Simulation summary

YFeNi$_4$ (Cmmm); DFT (PBEsol); net magnetic moment per formula unit: 3.91 μB
NdTaON$_2$ (Pnma); DFT (PBE) (remark: 4f moments left out); magnetic moment: 0.00 μB/formula unit
RbK2VO4 (Ccc2, no. 37); DFT (r2SCAN); total magnetic moment: 0.00 μB/formula unit
Sr$_3$Co$_3$Cu$_5$Cd$_4$ (P6$_3$mc); DFT (PBE) (remark: another spin order may be lower); net magnetic moment: 3.24 μB/formula unit
Pd$_2$GeAs (P$\bar{6}$m2); DFT (r2SCAN); net moment: 0.00 μB per formula unit
AgMnF3 (Pm-3m, no. 221); DFT (LDA) (remark: other calculations of this phase find no net moment); magnetic moment: 4.77 μB/formula unit
barium metaniobate (Fm$\bar{3}$m); hybrid DFT (HSE06); magnetic moment per formula unit: 0.00 μB
Sr2SF2 (P-3m1); DFT (r2SCAN); net moment: 0.00 μB/formula unit
KMn$_2$Bi$_2$ (I4/mmm); r2SCAN+rVV10; net moment: 0.00 μB per formula unit
TiV$_2$O$_4$ (Pnma); r2SCAN+U; net moment per formula unit: 0.00 μB
Ta16B15 (Imm2); DFT (r2SCAN) (remark: the magnetic order is undecided); magnetic moment per formula unit: 0.63 μB
Cs2NaRhF6 (Fm-3m, no. 225); r2SCAN+rVV10; total magnetic moment: 0.00 μB/formula unit
LaRh2Ga (P63/mmc); DFT (r2SCAN); net moment per formula unit: 0.00 μB
Bi$_2$PoTe$_2$ (R$\bar{3}$m); rev-vdW-DF2; total spin moment per formula unit: 0.00 μB
CuGe$_2$Pb$_3$O$_6$ (P4mm); DFT (PBE); net moment: 0.11 μB/formula unit
TlAgZn$_{14}$S$_{16}$ (P$\bar{4}$m2); r2SCANh; net magnetic moment: 0.00 μB/formula unit
BeCN$_2$ (Pc); r2SCAN+rVV10; total magnetic moment: 0.00 μB per formula unit
Li$_5$Bi$_2$Fe$_3$O$_{10}$ (P1); r2SCAN+U; magnetic moment per formula unit: 0.00 μB
YIr$_3$BeSi (P$\bar{6}$m2); DFT (r2SCAN); total magnetic moment: 0.00 μB/formula unit
PdCr$_2$O$_6$ (Pnnm); r2SCAN+U; magnetic moment: 0.00 μB/formula unit
CaMnBi$_2$ (P4/nmm); DFT (r2SCAN); total magnetic moment: 0.00 μB per formula unit
Ba$_3$Br$_4$Cl$_2$ (P1); DFT (r2SCAN); magnetic moment per formula unit: 0.00 μB
PdFe$_8$ (I4/mmm); vdW-DF2 (remark: another spin order may be lower); magnetic moment per formula unit: 20.86 μB
Cu$_3$Ge$_4$ReO$_{12}$ (R$\bar{3}$); DFT (r2SCAN); magnetic moment: 0.00 μB/formula unit
CaNi(CO$_3$)$_2$ (R$\bar{3}$); r2SCAN+U; total magnetic moment: 2.0 μB/formula unit
TiSi2O6 (C2/c); DFT (r2SCAN); magnetic moment per formula unit: 0.00 μB
Fe2SeS3 (Pc); r2SCAN+rVV10; net magnetic moment: 0.00 μB/formula unit
BaCaSiO$_4$ (P3m1); DFT (r2SCAN); net moment: 0.00 μB per formula unit
Mn$_2$AsCl (P4mm); r2SCAN+U+rVV10; magnetic moment: 0.00 μB per formula unit
TlYbI$_3$ (R$\bar{3}$); DFT (r2SCAN); total spin moment: 0.00 μB per formula unit
KCaVO$_4$ (Cmcm); DFT (r2SCAN); net magnetic moment per formula unit: 0.00 μB
EuCuBi (P6$_3$/mmc); DFT (PBEsol); net moment: 7.0 μB/formula unit